{"compound": "ZrSe5 (zirconium selenide)", "space_group": "Cmcm, No. 63", "method": "PET-OMAD-S+D3(BJ) (machine-learned potential)", "cell volume V (Z = 4) [Å³]": 564.4}
{"compound": "Mg-Nb-Os-Al compound MgNbOsAl", "space_group": "F-43m, No. 216", "method": "N12", "conventional cell volume [Å³]": 244.5, "number of formula units Z": 4, "volume per atom [Å³]": 15.28}
{"compound": "Cd6MnTe7 (cadmium manganese telluride)", "space_group": "R3m, No. 160", "method": "r2SCAN", "unit-cell volume (hexagonal axes, 42 atoms) [Å³]": 1464}
{"compound": "Ba2SnPb3Te6", "space_group": "Cm", "method": "PBEsol", "unit-cell volume [Å³]": 859.3, "number of atoms in the cell": 24}
{"compound": "Li2BaMg2Si2 (lithium barium magnesium silicide)", "space_group": "R-3m, No. 166", "method": "PET-OMAD-S (machine-learned potential)", "unit cell volume (hexagonal axes, Z = 3) [Å³]": 460.6, "volume per atom [Å³]": 21.93}
{"compound": "BaSrHfZrO6", "space_group": "P4/nmm, No. 129", "method": "SevenNet-0+D3(BJ) (machine-learned potential)", "cell volume [Å³]": 291.3, "number of atoms in the cell": 20, "volume per atom [Å³]": 14.57}
{"compound": "Zn4S2SeTe", "space_group": "Amm2, No. 38", "method": "HSE06", "unit cell volume [Å³]": 366.2, "number of formula units Z": 2}
{"compound": "Ba3CoO6 (barium cobalt oxide)", "space_group": "C2/m, No. 12", "method": "HSE12s", "volume of the unit cell (Z = 2) [Å³]": 315.7, "volume per atom [Å³]": 15.79}
{"compound": "Nb2Ge3 (niobium germanide)", "space_group": "I4/mmm, No. 139", "method": "HSE06", "cell volume V (Z = 2) [Å³]": 162.9, "volume per atom [Å³]": 16.29}
{"compound": "Ti2CGe MAX phase", "space_group": "P63/mmc", "method": "MACE-MPA-0 (machine-learned potential)", "volume of the unit cell (Z = 2) [Å³]": 107.0}
{"compound": "Pr5Ir4Sn10", "space_group": "P4/mbm", "method": "r2SCAN", "cell volume [Å³]": 932.5, "number of formula units Z": 2}
{"compound": "Pb2SnHgTe4 (lead tin mercury telluride)", "space_group": "P4/mmm, No. 123", "method": "PBEsol", "unit cell volume (8 atoms) [Å³]": 250.4}
{"compound": "Ta-Ti compound TaTi2", "space_group": "Fd-3m, No. 227", "method": "rMS-RPBEl", "cell volume V (24 atoms) [Å³]": 417.8}
{"compound": "Nb-W compound NbW8", "space_group": "I4/mmm, No. 139", "method": "PET-OMat-S (machine-learned potential)", "unit cell volume (18 atoms) [Å³]": 294.7}
{"compound": "Ti2VO6 (titanium vanadium oxide)", "space_group": "Pmn2_1, No. 31", "method": "r2SCAN+U", "unit cell volume (18 atoms) [Å³]": 186.1}
{"compound": "HfMoN2 (hafnium molybdenum nitride)", "space_group": "P-3m1, No. 164", "method": "PBEsol", "volume of the unit cell [Å³]": 42.65, "number of atoms in the cell": 4, "volume per atom [Å³]": 10.66}
{"compound": "LuAlCO", "space_group": "R-3m, No. 166", "method": "SevenNet-l3i5+D3(BJ) (machine-learned potential)", "conventional cell volume (hexagonal axes) [Å³]": 299.9, "number of formula units Z": 6, "volume per atom [Å³]": 12.50}
{"compound": "LaAgAsF", "space_group": "P4/nmm, No. 129", "method": "HSE06", "unit cell volume [Å³]": 153.1, "number of atoms in the cell": 8}
{"compound": "TlInSnTe4 (thallium indium tin telluride)", "space_group": "I222, No. 23", "method": "r2SCAN+rVV10", "cell volume (Z = 2) [Å³]": 514.5}
{"compound": "PbSnSe3", "space_group": "Amm2", "method": "PBEsol", "unit-cell volume (Z = 2) [Å³]": 305.1}
{"compound": "Fr2PdF6", "space_group": "Fm-3m", "method": "HSE06", "conventional cell volume [Å³]": 805.5, "number of atoms in the cell": 36}
{"compound": "Be5CdTe6 (beryllium cadmium telluride)", "space_group": "P31m, No. 157", "method": "r2SCAN+D3(BJ)-ATM+SOC", "unit cell volume (Z = 1) [Å³]": 288.8}
{"compound": "rocksalt SnSe", "method": "PBEsol", "unit cell volume [Å³]": 210.8, "number of atoms in the cell": 8}
{"compound": "MoSiC2", "space_group": "P-4m2, No. 115", "method": "PBEsol", "cell volume [Å³]": 46.37, "number of atoms in the cell": 4, "volume per atom [Å³]": 11.59}
{"compound": "NdCu3Ru4O12", "space_group": "Im-3", "method": "r2SCAN", "cell volume [Å³]": 414.4, "number of atoms in the cell": 40}
{"compound": "AgBaSeF", "space_group": "P4/nmm, No. 129", "method": "r2SCAN", "unit cell volume (Z = 2) [Å³]": 179.9}
{"compound": "K3CeCl6 (potassium cerium chloride)", "space_group": "R-3, No. 148", "method": "r2SCAN+U", "unit-cell volume (hexagonal axes, 30 atoms) [Å³]": 1043}
{"compound": "NaSrRhF6", "space_group": "P312", "method": "LDA", "unit cell volume (9 atoms) [Å³]": 128.3}
{"compound": "YRhIn4Ga", "space_group": "P4/mmm", "method": "r2SCAN", "conventional cell volume [Å³]": 153.4, "number of atoms in the cell": 7}
{"compound": "ZrSiO4", "space_group": "C2, No. 5", "method": "rigid-ion Morse (force field)", "cell volume V [Å³]": 584.6, "number of formula units Z": 4}
{"compound": "MgZnPb2P4O16", "space_group": "C2/m, No. 12", "method": "r2SCAN", "unit cell volume [Å³]": 573.1, "number of formula units Z": 2}
{"compound": "Ce-Co-In compound CeCoIn5", "space_group": "P4/mmm, No. 123", "method": "rVV10", "volume of the unit cell (7 atoms) [Å³]": 166.4, "volume per atom [Å³]": 23.77}